DFT results

We ran r²SCAN+rVV10 on Ta2NbSnSe8 in No. 25 and found that its volume per atom is 24 Å3/atom.
When potassium metagallate in No. 164 is calculated with r2SCAN, the lowest Γ-point phonon frequency excluding acoustic modes (imaginary reported as negative) is 91.97 cm-1, the mean phonon thermal conductivity κ_ph at a temperature of 300 K is 10.76 W m-1 K-1, the κ_lat ⊥ c at room temperature is 11.60 W m-1 K-1, the κ_L along the c axis at room temperature is 9.101 W m-1 K-1 and the directionally averaged lattice thermal conductivity at room temperature without isotope scattering is 10.86 W m-1 K-1.
When BaAc2MnS5 in No. 140 is calculated with r²SCAN+rVV10, the net magnetic moment μ is 0.0 Bohr magnetons per atom.
We ran r²SCAN+D3(BJ) on a (110) slab of ScPdIn2 in No. 12 (11.2 Å film) and found that its N(E) within ~0.2 eV of E_F is 0.652 states/eV per atom.
When TiMnFeGa in No. 216 is calculated with r2SCAN, the computed bandgap energy is 0.0 eV.
We ran r2SCAN on Pd5AgZn4 in P4/mmm and found that its K_0 is 155 GPa.
Experiment gives MnF3 (C2/c) a Curie-Weiss temperature of 8 K. When MnF3 in Pbam is calculated with r²SCAN+U, the T_C is 208 K, the mean-field ordering temperature is 319 K, the paramagnetic Curie temperature θ_p is 319 K, the width of the magnon spectrum is 88 meV, the spin wave stiffness D is 77 meV Å² and the magnetic exchange stiffness (A_ex) is 2.2 pJ/m.
When NbRhGe in F-43m is calculated with PBEsol+DMFT, the maximum long-time d-shell magnetic moment in the paramagnetic phase is 0.006 μB and the max. instantaneous d moment is 1.709 μB.
We ran r²SCAN with HSE06 band edges on the C(O) defect in cubic scandium sesquioxide in No. 206 and found that its number of unpaired electrons (q = +4) is 0.00, its number of unpaired electrons (q = +2) is 2, its number of unpaired electrons (q = +1) is 1, its number of unpaired electrons (q = 0) is 0.00 and its number of unpaired electrons (q = -1) is 1.
We ran vdW-DF-C09 on the (110) surface of Sc3PdAg2 in P4/mmm (9.4 Å film) and found that its N(E) within ~0.2 eV of E_F is 0.947 states/eV per atom.
We ran r2SCAN on Ti4RhBi2 in I4/mcm and found that its density of states at the Fermi level is 0.39 per eV per atom.
We ran HSE06 on Mg2NiO3 in No. 71 and found that its formation energy is -2.4 eV atom⁻¹.